DFT results

r²SCAN gives orthorhombic CaB₂C₆ (space group No. 22) a density of 2.14 g/cm³, an energy above competing phases of 20 meV/atom, a cohesive energy of 6.90 eV/atom and a states at Fermi level of 0.003 per eV per atom.
GGA-PBEsol gives orthorhombic Ti₃CSb (space group No. 63) a density of 6.19 g/cm³ and a states at Fermi level of 0.60 per eV per atom.
r²SCAN gives monoclinic CuMnO₂ (space group No. 12) a density of 5.46 g/cm³ and a cohesive energy of 4.72 eV/atom. Experiment gives it a density of 5.34 g/cm³ (crednerite).
r²SCAN gives Lu5Pd2Sb (space group I4/mcm) a density of 10.59 g/cm³, an energy above competing phases of -15 meV/atom, a cohesive energy of 4.86 eV/atom and a states at Fermi level of 0.44 per eV per atom.
r²SCAN predicts that triclinic CsRbKAs₇ (space group No. 1) has a density of 3.47 g/cm³, an energy above competing phases of 30 meV/atom and a cohesive energy of 2.68 eV/atom.
r²SCAN predicts that tetragonal Ni₄H₃ (space group No. 121) has a density of 7.69 g/cm³, an energy above competing phases of 79 meV/atom, a cohesive energy of 3.59 eV/atom and a states at Fermi level of 0.53 per eV per atom.
r²SCAN gives BaPd (space group Pm-3m) a density of 6.98 g/cm³, a cohesive energy of 3.58 eV/atom and a states at Fermi level of 0.055 per eV per atom.
r2SCAN+rVV10 predicts that Li2SnTe2 (space group P-3m1) has a density of 4.80 g/cm³ and a cohesive energy of 3.11 eV/atom.